Computed values

Zr vacancy in ZrGeO4 [I41/a] was studied in r2SCAN with HSE06 band edges (remark: further charges may be stable), where its no. of unpaired electrons for defect charge +3 equals 1, its no. of unpaired electrons for defect charge +1 equals 1, its no. of unpaired electrons for defect charge 0 equals 0.00 and its no. of unpaired electrons for defect charge -4 equals 0.00.
Within r2SCAN with HSE06 band edges, a gallium antisite on the indium site (Ga$_{In}$) in orthorhombic Ba$_{2}$InGaO$_{5}$ [Imma] is found to have a no. of unpaired electrons for defect charge +1 of 1 and a no. of unpaired electrons for defect charge 0 of 0.00.
Within r2SCAN+rVV10 with HSE06 band edges, a tin atom occupying an indium lattice site (Sn$_{In}$) in tetragonal ordered AgIn$_{0.5}$Al$_{0.5}$Se$_{2}$ [I$\bar{4}$] is found to have a no. of unpaired electrons for defect charge +1 of 0.00, a no. of unpaired electrons for defect charge 0 of 1 and a no. of unpaired electrons for defect charge -1 of 0.00.
Within r2SCAN with HSE06 band edges, a nitrogen atom occupying an oxygen lattice site (N$_{O}$) in tetragonal Bi$_{2}$O$_{3}$ [P$\bar{4}$2$_{1}$c] (crystallographic site 4d, (x, y, z) = (0, 0.5, 0.4)) is found to have a no. of unpaired electrons for defect charge +2 of 1, a no. of unpaired electrons for defect charge +1 of 0.00 and a no. of unpaired electrons for defect charge -1 of 0.00.
Within r2SCAN with HSE06 band edges, a lanthanum atom occupying a calcium lattice site (La$_{Ca}$) in cubic perovskite CsCaF$_{3}$ [Pm$\bar{3}$m] (remark: further charges may be stable) is found to have a no. of unpaired electrons for defect charge +1 of 0.00 and a no. of unpaired electrons for defect charge 0 of 1.
A silver antisite on the indium site (Ag$_{In}$) in 3R-AgInO$_{2}$ was studied in r2SCAN with HSE06 band edges, where its no. of unpaired electrons for defect charge +2 equals 0.00, its no. of unpaired electrons for defect charge +1 equals 1, its no. of unpaired electrons for defect charge 0 equals 2 and its no. of unpaired electrons for defect charge -1 equals 1.
Within r2SCAN+rVV10 with HSE06 band edges, a manganese atom occupying a gallium lattice site (Mn$_{Ga}$) in orthorhombic ordered Ga$_{0.2}$Al$_{0.8}$Sb [Imm2] (remark: further charges may be stable) is found to have a no. of unpaired electrons for defect charge 0 of 4 and a no. of unpaired electrons for defect charge -1 of 5.
Y on Th's site in Rb2SrThS4 [P2/m] was studied in r2SCAN+rVV10 with HSE06 band edges, where its no. of unpaired electrons for defect charge +1 equals 0.00, its no. of unpaired electrons for defect charge 0 equals 1 and its no. of unpaired electrons for defect charge -1 equals 0.00.
A niobium atom occupying a tungsten lattice site (Nb$_{W}$) in orthorhombic La$_{2}$WO$_{6}$ [Pmn2$_{1}$] (Wyck. 4b, frac. coords. 0.17 0.73 0.99) was studied in r2SCAN with HSE06 band edges (remark: further charges may be stable), where its no. of unpaired electrons for defect charge +1 equals 0.00, its no. of unpaired electrons for defect charge 0 equals 1 and its no. of unpaired electrons for defect charge -1 equals 0.00.
Within r2SCAN with HSE06 band edges, Cu on C's site in 4H-SiC [P63mc] (site 2a at 0 0 0.19) (remark: further charges may be stable) is found to have a no. of unpaired electrons for defect charge +3 of 0.00, a no. of unpaired electrons for defect charge +2 of 1 and a no. of unpaired electrons for defect charge -2 of 1.
A vacant antimony site (Va$_{Sb}$) in monoclinic ordered Ca$_{3}$SbAs$_{0.5}$P$_{0.5}$ [P2$_{1}$/c] was studied in r2SCAN+rVV10 with HSE06 band edges, where its no. of unpaired electrons for defect charge +3 equals 0.00, its no. of unpaired electrons for defect charge +2 equals 1, its no. of unpaired electrons for defect charge +1 equals 0.00 and its no. of unpaired electrons for defect charge 0 equals 1.
Within r2SCAN with HSE06 band edges, O vacancy in ZrGe2O6 [C2/c] (site 8f at 0.13 0.49 0.95) is found to have a no. of unpaired electrons for defect charge +2 of 0.00, a no. of unpaired electrons for defect charge 0 of 0.00, a no. of unpaired electrons for defect charge -1 of 1 and a no. of unpaired electrons for defect charge -2 of 0.00.
Within r2SCAN with HSE06 band edges, Si on Al's site in kyanite-type Al2GeO5 [P-1] (site 2i at 0.04 0.32 0.3) is found to have a no. of unpaired electrons for defect charge +1 of 0.00, a no. of unpaired electrons for defect charge 0 of 1 and a no. of unpaired electrons for defect charge -1 of 0.00.
A magnesium atom occupying a sodium lattice site (Mg$_{Na}$) in cubic Na$_{3}$SbO$_{3}$ [I$\bar{4}$3m] was studied in r2SCAN with HSE06 band edges (remark: further charges may be stable), where its no. of unpaired electrons for defect charge +1 equals 0.00 and its no. of unpaired electrons for defect charge 0 equals 1.
N on Al's site in In2AlN3 [Cmc21] was studied in r2SCAN with HSE06 band edges (remark: further charges may be stable), where its no. of unpaired electrons for defect charge +2 equals 0.00 and its no. of unpaired electrons for defect charge +1 equals 1.
A vacant strontium site (Va$_{Sr}$) in monoclinic ordered SrSe$_{0.25}$S$_{0.75}$ [C2/m] (4i Wyckoff site with reduced coordinates (0.37, 0, 0.13)) was studied in r2SCAN+rVV10 with HSE06 band edges, where its no. of unpaired electrons for defect charge +2 equals 0.00, its no. of unpaired electrons for defect charge -1 equals 1 and its no. of unpaired electrons for defect charge -2 equals 0.00.
Within r2SCAN with HSE06 band edges, a carbon atom occupying an oxygen lattice site (C$_{O}$) in matlockite-type NdOCl (remark: further charges may be stable) is found to have a no. of unpaired electrons for defect charge +4 of 0.00, a no. of unpaired electrons for defect charge +3 of 1, a no. of unpaired electrons for defect charge +2 of 0.00, a no. of unpaired electrons for defect charge +1 of 1, a no. of unpaired electrons for defect charge 0 of 2 and a no. of unpaired electrons for defect charge -1 of 1.
A phosphorus atom occupying a nitrogen lattice site (P$_{N}$) in orthorhombic Cs(NH$_{3}$)NH$_{2}$ [Pnma] (4c position, (x, y, z) = (0.14, 0.25, 0.38)) was studied in r2SCAN with HSE06 band edges, where its no. of unpaired electrons for defect charge +1 equals 1 and its no. of unpaired electrons for defect charge 0 equals 0.00.
A lithium atom occupying a magnesium lattice site (Li$_{Mg}$) in trigonal ordered Mg$_{0.125}$Cd$_{0.875}$O [P3m1] was studied in r2SCAN with HSE06 band edges, where its no. of unpaired electrons for defect charge +1 equals 0.00, its no. of unpaired electrons for defect charge 0 equals 1 and its no. of unpaired electrons for defect charge -1 equals 0.00.
A carbon atom occupying an oxygen lattice site (C$_{O}$) in B-type Y$_{2}$O$_{3}$ (site at 0 0 0, multiplicity 2, Wyckoff letter a) was studied in r2SCAN with HSE06 band edges, where its no. of unpaired electrons for defect charge +4 equals 0.00, its no. of unpaired electrons for defect charge +3 equals 1, its no. of unpaired electrons for defect charge +2 equals 0.00, its no. of unpaired electrons for defect charge 0 equals 2, its no. of unpaired electrons for defect charge -1 equals 1 and its no. of unpaired electrons for defect charge -2 equals 0.00.
Within r2SCAN with HSE06 band edges, Li on Mg's site in Mg2TiO4 [P4122] (site 4c at 0.25 0.25 0.38) is found to have a no. of unpaired electrons for defect charge +1 of 0.00, a no. of unpaired electrons for defect charge 0 of 1 and a no. of unpaired electrons for defect charge -1 of 0.00.
Within r2SCAN with HSE06 band edges, a gallium antisite on the sulfur site (Ga$_{S}$) in orthorhombic AgGaS$_{2}$ (site at 0.1 0.14 0.61, multiplicity 4, Wyckoff letter a) (remark: further charges may be stable) is found to have a no. of unpaired electrons for defect charge +3 of 0.00, a no. of unpaired electrons for defect charge +1 of 0.00, a no. of unpaired electrons for defect charge 0 of 1 and a no. of unpaired electrons for defect charge -1 of 0.00.
A vacant gold site (Va$_{Au}$) in orthorhombic BaLaAuSeS$_{2}$ [Cmcm] was studied in r2SCAN+rVV10 with HSE06 band edges (remark: further charges may be stable), where its no. of unpaired electrons for defect charge 0 equals 1 and its no. of unpaired electrons for defect charge -1 equals 0.00.
A titanium atom occupying a niobium lattice site (Ti$_{Nb}$) in rhombohedral ordered LiTa$_{0.5}$Nb$_{0.5}$O$_{3}$ [R3] was studied in r2SCAN with HSE06 band edges, where its no. of unpaired electrons for defect charge +3 equals 0.00, its no. of unpaired electrons for defect charge +2 equals 1, its no. of unpaired electrons for defect charge +1 equals 0.00 and its no. of unpaired electrons for defect charge -1 equals 0.00.